Compound  Space group  Functional  Result
HfZrTiAl  I-4m2  DFT-r2SCAN  G 52.1 GPa; Young's modulus (Y) 132 GPa; Poisson coefficient 0.27; density ρ 7.35 g/cm^3; bulk modulus under hydrostatic loading 94.4 GPa; universal anisotropy index A^U 1.9
WSeS  P-3m1  r²SCAN+D4  G 30 GPa; Young's modulus (Y) 75 GPa